Calculated properties

## SrPbGeO₅ (No. 15)
r²SCAN results
average volume of strontium atoms by Bader partitioning: 16.9 Å³
average volume of lead atoms by Bader partitioning: 13.7 Å³
average volume of germanium atoms by Bader partitioning: 8.1 Å³
average volume of oxygen atoms by Bader partitioning: 15.2 Å³

## Zn₇O₂(AsO₆)(AsO₄) (No. 74)
r²SCAN results
average volume of zinc atoms by Bader partitioning: 9.3 Å³
average volume of arsenic atoms by Bader partitioning: 6.8 Å³
average volume of oxygen atoms by Bader partitioning: 12.1 Å³

## RbK₂Pb₂F₇ (No. 12)
r²SCAN results
average volume of rubidium atoms by Bader partitioning: 28.0 Å³
average volume of potassium atoms by Bader partitioning: 21.6 Å³
average volume of lead atoms by Bader partitioning: 22.0 Å³
average volume of fluorine atoms by Bader partitioning: 18.2 Å³

## C₁₂H₁₄I₆N₂ (No. 2)
r2SCAN+rVV10 results
average volume of carbon atoms by Bader partitioning: 10.0 Å³
average volume of hydrogen atoms by Bader partitioning: 6.0 Å³
average volume of nitrogen atoms by Bader partitioning: 11.4 Å³
average volume of iodine atoms by Bader partitioning: 47.7 Å³

## Zr₃Ni₂Pt₂As₄ (No. 6)
r²SCAN results
average volume of zirconium atoms by Bader partitioning: 13.6 Å³
average volume of nickel atoms by Bader partitioning: 12.8 Å³
average volume of platinum atoms by Bader partitioning: 21.2 Å³
average volume of arsenic atoms by Bader partitioning: 20.2 Å³

## La3CoIn (Pm-3m)
r²SCAN results
average volume of lanthanum atoms by Bader partitioning: 26.9 Å³
average volume of cobalt atoms by Bader partitioning: 19.4 Å³
average volume of indium atoms by Bader partitioning: 49.1 Å³

## Cs₃K₃CaI₈ (No. 166)
r2SCAN+rVV10 results
average volume of cesium atoms by Bader partitioning: 40.9 Å³
average volume of potassium atoms by Bader partitioning: 23.3 Å³
average volume of calcium atoms by Bader partitioning: 15.0 Å³
average volume of iodine atoms by Bader partitioning: 59.5 Å³

## TiNiAuZn (No. 216)
r²SCAN results
average volume of titanium atoms by Bader partitioning: 9.7 Å³
average volume of nickel atoms by Bader partitioning: 14.5 Å³
average volume of gold atoms by Bader partitioning: 21.0 Å³
average volume of zinc atoms by Bader partitioning: 12.1 Å³

## C₂₀H₂₀CoN₆O₁₀ (No. 2)
r2SCAN+rVV10 results
average volume of cobalt atoms by Bader partitioning: 9.3 Å³
average volume of carbon atoms by Bader partitioning: 9.9 Å³
average volume of oxygen atoms by Bader partitioning: 16.0 Å³
average volume of nitrogen atoms by Bader partitioning: 11.6 Å³
average volume of hydrogen atoms by Bader partitioning: 4.5 Å³

## RbY(SeO₃)₂ (No. 62)
r²SCAN results
average volume of rubidium atoms by Bader partitioning: 25.9 Å³
average volume of yttrium atoms by Bader partitioning: 12.7 Å³
average volume of selenium atoms by Bader partitioning: 17.8 Å³
average volume of oxygen atoms by Bader partitioning: 16.9 Å³

## LaSc₂Ga₄ (No. 71)
r²SCAN results
average volume of lanthanum atoms by Bader partitioning: 22.8 Å³
average volume of scandium atoms by Bader partitioning: 13.4 Å³
average volume of gallium atoms by Bader partitioning: 25.7 Å³

## Ca6CrN5 (P63/mcm)
r²SCAN results
average volume of calcium atoms by Bader partitioning: 13.7 Å³
average volume of chromium atoms by Bader partitioning: 19.9 Å³
average volume of nitrogen atoms by Bader partitioning: 20.6 Å³

## Pd₂PtZn (No. 123)
r²SCAN results
average volume of palladium atoms by Bader partitioning: 15.1 Å³
average volume of platinum atoms by Bader partitioning: 17.0 Å³
average volume of zinc atoms by Bader partitioning: 10.6 Å³

## BiAuO3 (Pnma)
r2SCAN+rVV10 results
average volume of bismuth atoms by Bader partitioning: 17.6 Å³
average volume of gold atoms by Bader partitioning: 17.2 Å³
average volume of oxygen atoms by Bader partitioning: 12.5 Å³

## FePd₁₂Ag₃ (No. 123)
r²SCAN results
average volume of iron atoms by Bader partitioning: 10.6 Å³
average volume of palladium atoms by Bader partitioning: 15.6 Å³
average volume of silver atoms by Bader partitioning: 14.9 Å³

## Rb₂PbI₂Br₂ (No. 139)
r2SCAN+rVV10 results
average volume of rubidium atoms by Bader partitioning: 32.9 Å³
average volume of lead atoms by Bader partitioning: 23.9 Å³
average volume of iodine atoms by Bader partitioning: 63.3 Å³
average volume of bromine atoms by Bader partitioning: 40.9 Å³

## Tl₂CdSe₄ (No. 82)
r2SCAN+rVV10 results
average volume of thallium atoms by Bader partitioning: 26.1 Å³
average volume of cadmium atoms by Bader partitioning: 22.1 Å³
average volume of selenium atoms by Bader partitioning: 32.7 Å³

## RbKAg2Br4 (I222)
r2SCAN+rVV10 results
average volume of rubidium atoms by Bader partitioning: 27.0 Å³
average volume of potassium atoms by Bader partitioning: 22.0 Å³
average volume of silver atoms by Bader partitioning: 24.4 Å³
average volume of bromine atoms by Bader partitioning: 37.5 Å³

## MoIr (No. 123)
r²SCAN results
average volume of molybdenum atoms by Bader partitioning: 12.6 Å³
average volume of iridium atoms by Bader partitioning: 16.9 Å³

## Tl₂InSn₂Cl₇ (No. 44)
r2SCAN+rVV10 results
average volume of thallium atoms by Bader partitioning: 32.6 Å³
average volume of indium atoms by Bader partitioning: 34.9 Å³
average volume of tin atoms by Bader partitioning: 22.7 Å³
average volume of chlorine atoms by Bader partitioning: 33.7 Å³

## HfCuSn (No. 186)
r²SCAN results
average volume of hafnium atoms by Bader partitioning: 15.9 Å³
average volume of copper atoms by Bader partitioning: 15.6 Å³
average volume of tin atoms by Bader partitioning: 23.5 Å³

## ThIr₂Zn₂ (No. 123)
r²SCAN results
average volume of thorium atoms by Bader partitioning: 20.8 Å³
average volume of iridium atoms by Bader partitioning: 22.2 Å³
average volume of zinc atoms by Bader partitioning: 13.5 Å³

## Y₄SnAsSe₂ (No. 10)
r2SCAN+rVV10 results
average volume of yttrium atoms by Bader partitioning: 16.3 Å³
average volume of tin atoms by Bader partitioning: 38.9 Å³
average volume of arsenic atoms by Bader partitioning: 34.2 Å³
average volume of selenium atoms by Bader partitioning: 33.2 Å³

## Tc₃Pt (No. 194)
r²SCAN results
average volume of technetium atoms by Bader partitioning: 13.3 Å³
average volume of platinum atoms by Bader partitioning: 17.5 Å³

## Mn2OF3 (C2/m)
r2SCAN+U results
average volume of manganese atoms by Bader partitioning: 9.0 Å³
average volume of oxygen atoms by Bader partitioning: 14.5 Å³
average volume of fluorine atoms by Bader partitioning: 13.3 Å³

## Sr₆Ag₅Zn (No. 65)
r²SCAN results
average volume of strontium atoms by Bader partitioning: 21.6 Å³
average volume of silver atoms by Bader partitioning: 37.9 Å³
average volume of zinc atoms by Bader partitioning: 35.8 Å³

## K2Na3H5 (C2/m)
r²SCAN results
average volume of potassium atoms by Bader partitioning: 22.7 Å³
average volume of sodium atoms by Bader partitioning: 10.5 Å³
average volume of hydrogen atoms by Bader partitioning: 19.2 Å³

## Zr₂ZnSi₂ (No. 12)
r²SCAN results
average volume of zirconium atoms by Bader partitioning: 15.2 Å³
average volume of zinc atoms by Bader partitioning: 14.8 Å³
average volume of silicon atoms by Bader partitioning: 19.6 Å³

## C₁₀H₂₀N₂NiS₄ (No. 14)
r2SCAN+rVV10 results
average volume of nitrogen atoms by Bader partitioning: 11.0 Å³
average volume of hydrogen atoms by Bader partitioning: 6.7 Å³
average volume of nickel atoms by Bader partitioning: 12.9 Å³
average volume of carbon atoms by Bader partitioning: 8.9 Å³
average volume of sulfur atoms by Bader partitioning: 27.7 Å³

## Ca₂Pd₂P (No. 15)
r²SCAN results
average volume of calcium atoms by Bader partitioning: 13.6 Å³
average volume of palladium atoms by Bader partitioning: 23.7 Å³
average volume of phosphorus atoms by Bader partitioning: 24.4 Å³

## Cu₃Se₂ (No. 160)
r²SCAN results
average volume of copper atoms by Bader partitioning: 13.7 Å³
average volume of selenium atoms by Bader partitioning: 24.2 Å³

## AgBiPdF₆ (No. 102)
r²SCAN results
average volume of silver atoms by Bader partitioning: 20.1 Å³
average volume of bismuth atoms by Bader partitioning: 18.1 Å³
average volume of palladium atoms by Bader partitioning: 15.5 Å³
average volume of fluorine atoms by Bader partitioning: 15.8 Å³